DFT results

compound & space group & functional & result \\
\hline
beta-BaZrF$_{6}$ & - & SevenNet-l3i5+D3(BJ) (machine-learned potential) & cell volume 494.3 Å³; number of formula units Z 4 \\
gamma TiAl & - & r2SCAN meta-GGA & cell volume 32.13 Å³; number of atoms in the cell 2 \\
orthorhombic Cd1 Hg1 Te2 & Pmc2$_{1}$, no. 26 & OFR2 & cell volume 275.9 Å³; number of formula units Z 2 \\
tetragonal C4 Ta3 Ti1 & P4/mmm, no. 123 & GGA-PBEsol & cell volume 85.72 Å³; number of formula units Z 1 \\
hexagonal Mo1 N2 W1 & P$\bar{6}$m2, no. 187 & PET-MAD-S 1.6 (machine-learned potential) & cell volume 80.90 Å³; number of formula units Z 2 \\
monoclinic Ge1 Si7 Ti4 & C2, no. 5 & GGA-PBE & cell volume 346.6 Å³; number of formula units Z 2 \\
triclinic B3 Ba4 C9 Mg2 N9 O15 & P1, no. 1 & HSE06 hybrid DFT & cell volume (Z = 1) 485.1 Å³; volume per atom 11.55 Å³ \\
Hg2Zn3S3Se2 & R3m & PET-MAD-S 1.6 (machine-learned potential) & cell volume (hexagonal axes) 698.7 Å³; number of atoms in the cell 30 \\
tetragonal O2 Sn1 & P4$_{2}$/nmc, no. 137 & PET-OMAD-S+D3(BJ) (machine-learned potential) & cell volume (Z = 2) 67.26 Å³; volume per atom 11.21 Å³ \\
orthorhombic Ag1 Br5 Pb1 Rb2 & Cmc2$_{1}$, no. 36 & r2SCAN+rVV10 & cell volume (36 atoms) 1199 Å³ \\
tetragonal Ga2 H4 P4 Zn1 & I$\bar{4}$, no. 82 & HSEsol & cell volume (22 atoms) 352.2 Å³; volume per atom 16.01 Å³ \\
tetragonal Co3 Fe2 Pd3 & P4mm, no. 99 & LAK & cell volume (8 atoms) 109.8 Å³ \\